Computed values

At the GGA-PBE level, neutral antisite Fe on the Co sublattice in CoFe₇ (Im3̄m, No. 229) (supercell size: 32 atoms) (remark: doubtful) shows a total magnetic moment per cell of 74.31 Bohr magnetons.

According to GGA-PBE, F substituting for O (5-fold site) in RbNaH2O2 (Pm) (under +1% of biaxial strain in the (001) plane (on the ordered crystal's own axes), 25% F) (remark: doubtful: the moment doesn't fit the electron count, so bands are partly filled on this k-mesh) has a total magnetic moment per cell of 0.761 Bohr magnetons and a largest local magnetic moment (spin contribution) of 0.036 Bohr magnetons.

According to PW91, Sr substituting for La in perovskite RhLaO₃ (25% Sr doping) (remark: doubtful) has a total magnetic moment per cell of 0.221 Bohr magnetons and a largest local magnetic moment (spin contribution) of 0.042 Bohr magnetons.

At the GGA-PBEsol level, Cl substituting for O (4-fold site) in LaLuO3 (Pnma) (8.33% Cl) (remark: doubtful) shows a total magnetic moment per cell of 0.303 Bohr magnetons and a largest local magnetic moment (spin contribution) of 0.052 Bohr magnetons.

At the LDA level, Si substituting for N (next to 1 In, 2 Sc and 3 Y) in Y2ScInN4 (I-4m2) (1 in 16) (remark: doubtful) shows a total magnetic moment per cell of 0.364 Bohr magnetons and a largest local magnetic moment (spin contribution) of 0.143 Bohr magnetons.

According to PBE+U, a neutral Ba-site vacancy in MoCaBa₂O₆ (I4/m, No. 87) (supercell size: 40 atoms) has a total magnetic moment per cell of 2 Bohr magnetons and a largest local magnetic moment (spin contribution) of 0.131 Bohr magnetons.

According to GGA-PBEsol, Cu substituting for Pd in PdK₂Br₄ (P4/mmm, No. 123) (16.7% Cu doping) has a total magnetic moment per cell of 1 Bohr magnetons and a largest local magnetic moment (spin contribution) of 0.421 Bohr magnetons.

According to GGA-PBEsol, a neutral N-site vacancy (next to 2 Ge and 1 Si) in ordered Ge₁.₅Si₁.₅N₄ (R3, No. 146) (supercell size: 28 atoms) (remark: doubtful: the moment doesn't fit the electron count, so bands are partly filled on this k-mesh) has a total magnetic moment per cell of 0.854 Bohr magnetons and a largest local magnetic moment (spin contribution) of 0.155 Bohr magnetons.